Within r2SCAN+rVV10, zinc rhenium oxide (ZnRe2O8) (space group P-3m1, #164) is found to have an E_form of -1.74 eV per atom.
K2MoCl4F2 (space group P-1, #2) was studied in r2SCAN+U, where its energy separation to the next valence band of the same spin equals 0.29 eV.
intermetallic Au2In (space group I4/mmm, #139) was studied in AM05, where its lowest zone-center optical phonon frequency (negative if imaginary) equals 83.43 cm^-1.
Within r²SCAN, La2IrGa10 (space group I4/mmm) is found to have an orbital-resolved DOS at EF for La 5d (eV⁻¹ per La atom) of 0.28, an orbital-resolved DOS at EF for La 4f (eV⁻¹ per La atom) of 0.13, an orbital-resolved DOS at EF for Ir 5d (eV⁻¹ per Ir atom) of 0.23, an orbital-resolved DOS at EF for Ga 4s (eV⁻¹ per Ga atom) of 0.045 and an orbital-resolved DOS at EF for Ga 4p (eV⁻¹ per Ga atom) of 0.22.
Within r2SCAN with spin–orbit coupling, hole-type charge carriers in tin sulfide (SnS2) (space group R-3m, #166) is found to have a thermopower S with 1e+18 carriers/cm³ at 900 K of 863 μV/K, a thermopower S with 1e+19 carriers/cm³ at 900 K of 665 μV/K, a thermopower S with 1e+20 carriers/cm³ at 900 K of 467 μV/K and a thermopower S with 1e+21 carriers/cm³ at 900 K of 270 μV/K.
Within r²SCAN, sodium arsenide (NaAs) (space group P21/c, #14) is found to have a shear modulus G of 15.8 GPa, an elastic modulus of 39.9 GPa, a Poisson ratio of 0.27, a volumetric mass density of 3.47 g/cm3, an inverse volume compressibility of 28.4 GPa and a Ranganathan–Ostoja-Starzewski anisotropy index of 0.29.
Within DD-RSH-CAM, V_{F} in BaCuSeF (space group P4/nmm, #129) is found to have an ε(0/+) − Ev of 2.27 eV and a donor ionization energy (0/+) of 1.15 eV.
Within r2SCAN shifted to the HSE06 gap, indium niobium fluoride (InNbF5) (space group Imma, #74) is found to have a theoretical absorption edge offset above Eg of 1.39 eV, a threshold energy for direct absorption of 10 per micrometer of 3.73 eV, a direct absorption coefficient at 589 nm of 0.00 per μm and a theoretical maximum power conversion efficiency of a 0.5 μm thick solar cell from direct absorption of 1.1 %.